First-principles data

Na$_{3}$PTe$_{4}$ (space group No. 217) | r²SCAN+rVV10 | ratio of absorption cross-section to particle volume for a small sphere suspended in water at wavelengths of 400 to 700 nm: 7.5 μm²/μm³ | ratio of absorption cross-section to particle volume for a small sphere suspended in water at wavelengths of 700 to 1350 nm: 0.43 μm²/μm³
Sr$_{2}$PtAg intermetallic (space group No. 123) | r²SCAN | ratio of absorption cross-section to particle volume for a small sphere suspended in water at wavelengths of 400 to 700 nm: 26 μm²/μm³ | ratio of absorption cross-section to particle volume for a small sphere suspended in water at wavelengths of 700 to 1350 nm: 10 μm²/μm³
BaAgIn2Pb (space group I4mm) | r²SCAN | ratio of absorption cross-section to particle volume for a small sphere suspended in water at wavelengths of 400 to 700 nm: 14 μm²/μm³ | ratio of absorption cross-section to particle volume for a small sphere suspended in water at wavelengths of 700 to 1350 nm: 4.4 μm²/μm³
Pd₇AuTe₂ (space group I4/mmm, No. 139) | r²SCAN | ratio of absorption cross-section to particle volume for a small sphere suspended in water at wavelengths of 400 to 700 nm: 19 μm²/μm³ | ratio of absorption cross-section to particle volume for a small sphere suspended in water at wavelengths of 700 to 1350 nm: 5.5 μm²/μm³
L12 TaRh3 (space group Pm-3m) | r²SCAN | ratio of absorption cross-section to particle volume for a small sphere suspended in water at wavelengths of 400 to 700 nm: 6.3 μm²/μm³ | ratio of absorption cross-section to particle volume for a small sphere suspended in water at wavelengths of 700 to 1350 nm: 3.7 μm²/μm³
Ca3Y2Mg4 (space group P-3m1) | r²SCAN | ratio of absorption cross-section to particle volume for a small sphere suspended in water at wavelengths of 400 to 700 nm: 32 μm²/μm³ | ratio of absorption cross-section to particle volume for a small sphere suspended in water at wavelengths of 700 to 1350 nm: 7.5 μm²/μm³
TiAgAl intermetallic (space group No. 74) | r²SCAN | ratio of absorption cross-section to particle volume for a small sphere suspended in water at wavelengths of 400 to 700 nm: 21 μm²/μm³ | ratio of absorption cross-section to particle volume for a small sphere suspended in water at wavelengths of 700 to 1350 nm: 5.7 μm²/μm³
Ca2Ni3CuSb4 (space group P-4m2) | r²SCAN | ratio of absorption cross-section to particle volume for a small sphere suspended in water at wavelengths of 400 to 700 nm: 19 μm²/μm³ | ratio of absorption cross-section to particle volume for a small sphere suspended in water at wavelengths of 700 to 1350 nm: 9.3 μm²/μm³
hafnium platinum phosphide Hf$_{2}$PtP (space group No. 11) | r²SCAN | ratio of absorption cross-section to particle volume for a small sphere suspended in water at wavelengths of 400 to 700 nm: 13 μm²/μm³ | ratio of absorption cross-section to particle volume for a small sphere suspended in water at wavelengths of 700 to 1350 nm: 5.9 μm²/μm³
YIr2GeSi (space group P4/nmm) | r²SCAN | ratio of absorption cross-section to particle volume for a small sphere suspended in water at wavelengths of 400 to 700 nm: 17 μm²/μm³ | ratio of absorption cross-section to particle volume for a small sphere suspended in water at wavelengths of 700 to 1350 nm: 5.7 μm²/μm³
PtY$_{4}$PTe$_{2}$ (space group No. 10) | r²SCAN+rVV10 | ratio of absorption cross-section to particle volume for a small sphere suspended in water at wavelengths of 400 to 700 nm: 8.2 μm²/μm³ | ratio of absorption cross-section to particle volume for a small sphere suspended in water at wavelengths of 700 to 1350 nm: 15 μm²/μm³
Ba$_{2}$Pt intermetallic (space group No. 225) | r²SCAN | ratio of absorption cross-section to particle volume for a small sphere suspended in water at wavelengths of 400 to 700 nm: 29 μm²/μm³ | ratio of absorption cross-section to particle volume for a small sphere suspended in water at wavelengths of 700 to 1350 nm: 8.3 μm²/μm³